First-principles data

WTiO5 (P-1, No. 2) was studied in r2SCANh, of the electrons alone, at long wavelengths, where its birefringence equals 0.225 and its refractive index equals 2.369.
ZrHf2O6 (I4_1/amd, No. 141) was studied in r2SCAN0, of the electrons alone, at long wavelengths, where its birefringence equals 0.013 and its refractive index equals 1.892.
PTeI (R3m, No. 160) was studied in HSE06+D3, of the electrons alone, at long wavelengths, where its birefringence equals 1.476 and its refractive index equals 4.191.
Within r2SCAN, of the electrons alone, at long wavelengths, SnCaTe2 (P4/mmm, No. 123) is found to have a birefringence of 0.370 and a refractive index of 4.735.